Computed values

Formula	Symmetry	Method	Remark	Result
tetragonal LaNi₂Ge₂	I4/mmm, No. 139	PET-OMat-S (machine-learned potential)	-	unit cell volume 175.2 Å³; number of formula units Z 2
tetragonal CaPbZr₂O₆	P4/mmm, No. 123	DFT (r2SCAN)	-	unit cell volume 141.3 Å³; number of atoms in the cell 10; volume per atom 14.13 Å³
orthorhombic NbRhB	Pnma, No. 62	DFT (r2SCAN)	-	unit cell volume 147.6 Å³; number of atoms in the cell 12; volume per atom 12.30 Å³
cubic Mg₃BeTe₄	P4̄3m, No. 215	DFT-PBEsol	-	unit cell volume (8 atoms) 241.8 Å³
orthorhombic carbon disulphide (CS₂)	Pbcn, No. 60	HSE06+D3	-	unit cell volume (Z = 4) 363.9 Å³
Mg2Zn2SeS3	C2	PET-OMAD-S (machine-learned potential)	-	unit cell volume 346.2 Å³; number of formula units Z 2
tetragonal Sc₂GaAlN₄	I4̄, No. 82	DFT (r2SCAN)	-	unit cell volume 202.3 Å³; number of formula units Z 2
trigonal Cr₂TiN₂H	P3̄m1, No. 164	DFT-PBEsol	-	unit cell volume 47.64 Å³; number of formula units Z 1
ThCr2Si2-type BaRu2As2	I4/mmm	SCAN	-	unit cell volume (10 atoms) 213.6 Å³
SrCoMoN3	P21/c	DFT (r2SCAN)	-	unit cell volume 349.2 Å³; number of formula units Z 4; volume per atom 14.55 Å³
triclinic Ti₁₆Ge₈O₄₇Te	P1, No. 1	hybrid DFT (HSE06)	-	unit cell volume (Z = 1) 1429 Å³
orthorhombic vanadium(V) oxyfluoride (VOF₃)	Imm2, No. 44	HSE06+D3	-	unit cell volume 135.3 Å³; number of formula units Z 2
AuCu3-type ScIn₃	-	DFT-PBE	-	unit cell volume (Z = 1) 93.12 Å³
AgI2	C2/m	r²SCAN+rVV10	-	unit cell volume 202.0 Å³; number of atoms in the cell 6
monoclinic Ga₁₅TcON₁₅	Cm, No. 8	HSEsol	-	unit cell volume 727.0 Å³; number of formula units Z 2; volume per atom 11.36 Å³
rhombohedral NaSr₃NbO₆	R3̄c, No. 167	DFT (r2SCAN)	-	unit cell volume (hexagonal axes, Z = 6) 959.6 Å³
CsMg(N3)3	R-3	DFT (r2SCAN)	-	unit cell volume (hexagonal axes) 616.4 Å³; number of atoms in the cell 33
trigonal Cd₅HgSe₃Te₃	P3m1, No. 156	DFT-PBEsol	-	unit cell volume 374.2 Å³; number of atoms in the cell 12
tetragonal InScBi	P4/nmm, No. 129	MACE-MPA-0 (machine-learned potential)	-	unit cell volume 166.0 Å³; number of formula units Z 2
tetragonal BaSr₂PAs	P4mm, No. 99	PET-OMat-S+D3(BJ) (machine-learned potential)	-	unit cell volume 200.6 Å³; number of atoms in the cell 5
triclinic Pt₁₀SiGe	P1̄, No. 2	DFT-PBEsol	doubtful: it relaxed to a cell whose proportions differ from the given one's by over 8%	unit cell volume 179.7 Å³; number of formula units Z 1
monoclinic Sc₂Hf₃N₄	C2/m, No. 12	DFT (r2SCAN)	-	unit cell volume (Z = 2) 230.4 Å³
tetragonal HoRh₂Ge₂	I4/mmm, No. 139	DFT (r2SCAN)	-	unit cell volume 172.6 Å³; number of atoms in the cell 10
MnZnTi2O6	R3	DFT-PBE	-	unit cell volume (hexagonal axes, 30 atoms) 324.7 Å³; volume per atom 10.82 Å³